crystal  space group  method  result
BaSc₂F₈  #12  r2SCAN meta-GGA  cell volume (Z = 2) 270.6 Å³
WTaS₃Te  #156  PBE+D3(BJ)  cell volume (Z = 1) 114.8 Å³